Simulation summary

## NaPu5Br12 (C2/m)
r2SCAN+rVV10 results
Pu 6d partial density of states at the Fermi level per eV per Pu atom: 0.054
Pu 5f partial density of states at the Fermi level per eV per Pu atom: 2.22
Br 4p partial density of states at the Fermi level per eV per Br atom: 0.027

## orthorhombic Rh5VTi6 (#65)
r2SCAN results
Ti 3d partial density of states at the Fermi level per eV per Ti atom: 0.73
V 3d partial density of states at the Fermi level per eV per V atom: 0.51
Rh 4d partial density of states at the Fermi level per eV per Rh atom: 0.52

## cubic Al3Nb3N (#227)
r2SCAN results
Nb 4d partial density of states at the Fermi level per eV per Nb atom: 0.74
Al 3p partial density of states at the Fermi level per eV per Al atom: 0.17
N 2p partial density of states at the Fermi level per eV per N atom: 0.097

## orthorhombic Zn3AgY2 (#69)
r2SCAN results
Y 4d partial density of states at the Fermi level per eV per Y atom: 1.12
Ag 4d partial density of states at the Fermi level per eV per Ag atom: 0.047
Zn 3d partial density of states at the Fermi level per eV per Zn atom: 0.010

## monoclinic BiRhMg4 (#15)
r2SCAN results
Rh 4d partial density of states at the Fermi level per eV per Rh atom: 0.35
Bi 6s partial density of states at the Fermi level per eV per Bi atom: 0.017
Bi 6p partial density of states at the Fermi level per eV per Bi atom: 0.30

## tetragonal ZnCuAgGeTe4 (#82)
r2SCAN+rVV10 results
Te 5p partial density of states at the Fermi level per eV per Te atom: 0.054

## tetragonal AlAu4Ag4 (#139)
r2SCAN results
Ag 4d partial density of states at the Fermi level per eV per Ag atom: 0.048
Au 5d partial density of states at the Fermi level per eV per Au atom: 0.073
Al 3p partial density of states at the Fermi level per eV per Al atom: 0.44

## Er2CuGe6 (Amm2)
r2SCAN results
Er 5d partial density of states at the Fermi level per eV per Er atom: 0.29
Cu 3d partial density of states at the Fermi level per eV per Cu atom: 0.067
Ge 4s partial density of states at the Fermi level per eV per Ge atom: 0.025
Ge 4p partial density of states at the Fermi level per eV per Ge atom: 0.17

## orthorhombic AlCo9La2 (#65)
r2SCAN results
La 5d partial density of states at the Fermi level per eV per La atom: 0.52
La 4f partial density of states at the Fermi level per eV per La atom: 0.076
Co 3d partial density of states at the Fermi level per eV per Co atom: 0.73
Al 3p partial density of states at the Fermi level per eV per Al atom: 0.40

## hexagonal MnLaO3 (#194)
r2SCAN+U results
La 5d partial density of states at the Fermi level per eV per La atom: 0.001
La 4f partial density of states at the Fermi level per eV per La atom: 0.00
Mn 3d partial density of states at the Fermi level per eV per Mn atom: 0.026
O 2p partial density of states at the Fermi level per eV per O atom: 0.019

## tetragonal AgCeAs2 (#129)
r2SCAN results
Ce 5d partial density of states at the Fermi level per eV per Ce atom: 0.12
Ce 4f partial density of states at the Fermi level per eV per Ce atom: 2.92
Ag 4d partial density of states at the Fermi level per eV per Ag atom: 0.020
As 4s partial density of states at the Fermi level per eV per As atom: 0.015
As 4p partial density of states at the Fermi level per eV per As atom: 0.17

## cubic Al2Ni6Ho3 (#229)
r2SCAN results
Ho 5d partial density of states at the Fermi level per eV per Ho atom: 0.63
Ni 3d partial density of states at the Fermi level per eV per Ni atom: 0.34
Al 3p partial density of states at the Fermi level per eV per Al atom: 0.51

## tetragonal InNiCo2C (#123)
r2SCAN results
Co 3d partial density of states at the Fermi level per eV per Co atom: 1.02
Ni 3d partial density of states at the Fermi level per eV per Ni atom: 0.36
In 5s partial density of states at the Fermi level per eV per In atom: 0.017
In 5p partial density of states at the Fermi level per eV per In atom: 0.15
C 2p partial density of states at the Fermi level per eV per C atom: 0.12

## CsCl-type BiU
r2SCAN+rVV10 results
U 6d partial density of states at the Fermi level per eV per U atom: 0.083
U 5f partial density of states at the Fermi level per eV per U atom: 0.55
Bi 6s partial density of states at the Fermi level per eV per Bi atom: 0.022
Bi 6p partial density of states at the Fermi level per eV per Bi atom: 0.13

## HfNb2Mo3 (P4/mmm)
r2SCAN results
Hf 5d partial density of states at the Fermi level per eV per Hf atom: 0.77
Nb 4d partial density of states at the Fermi level per eV per Nb atom: 0.58
Mo 4d partial density of states at the Fermi level per eV per Mo atom: 1.06

## monoclinic AlAu8Mn2 (#12)
r2SCAN results
Mn 3d partial density of states at the Fermi level per eV per Mn atom: 0.27
Au 5d partial density of states at the Fermi level per eV per Au atom: 0.065
Al 3p partial density of states at the Fermi level per eV per Al atom: 0.36

## ullmannite-type PdSbS
r2SCAN results
Pd 4d partial density of states at the Fermi level per eV per Pd atom: 0.39
Sb 5s partial density of states at the Fermi level per eV per Sb atom: 0.10
Sb 5p partial density of states at the Fermi level per eV per Sb atom: 0.18
S 3p partial density of states at the Fermi level per eV per S atom: 0.33

## orthorhombic PtPd2Fe2 (#71)
r2SCAN results
Fe 3d partial density of states at the Fermi level per eV per Fe atom: 0.81
Pd 4d partial density of states at the Fermi level per eV per Pd atom: 0.31
Pt 5d partial density of states at the Fermi level per eV per Pt atom: 0.26

## monoclinic Pd2Rh2Hf3 (#12)
r2SCAN results
Hf 5d partial density of states at the Fermi level per eV per Hf atom: 0.56
Rh 4d partial density of states at the Fermi level per eV per Rh atom: 0.32
Pd 4d partial density of states at the Fermi level per eV per Pd atom: 0.15

## Fe14IrGa (Cmmm)
r2SCAN results
Fe 3d partial density of states at the Fermi level per eV per Fe atom: 0.46
Ir 5d partial density of states at the Fermi level per eV per Ir atom: 0.33
Ga 4s partial density of states at the Fermi level per eV per Ga atom: 0.078
Ga 4p partial density of states at the Fermi level per eV per Ga atom: 0.19

## La2Ru5B4 (Fmmm)
r2SCAN results
La 5d partial density of states at the Fermi level per eV per La atom: 0.44
La 4f partial density of states at the Fermi level per eV per La atom: 0.089
Ru 4d partial density of states at the Fermi level per eV per Ru atom: 0.82
B 2p partial density of states at the Fermi level per eV per B atom: 0.27

## C15 Fe2Lu
r2SCAN results
Lu 5d partial density of states at the Fermi level per eV per Lu atom: 0.81
Lu 4f partial density of states at the Fermi level per eV per Lu atom: 0.007
Fe 3d partial density of states at the Fermi level per eV per Fe atom: 0.87

## tetragonal SnNi4Ca2As3 (#115)
r2SCAN results
Ca 3d partial density of states at the Fermi level per eV per Ca atom: 0.31
Ni 3d partial density of states at the Fermi level per eV per Ni atom: 0.74
Sn 5s partial density of states at the Fermi level per eV per Sn atom: 0.10
Sn 5p partial density of states at the Fermi level per eV per Sn atom: 0.29
As 4s partial density of states at the Fermi level per eV per As atom: 0.050
As 4p partial density of states at the Fermi level per eV per As atom: 0.43

## hexagonal Zr3Hf4 (#176)
r2SCAN results
Hf 5d partial density of states at the Fermi level per eV per Hf atom: 0.59
Zr 4d partial density of states at the Fermi level per eV per Zr atom: 0.68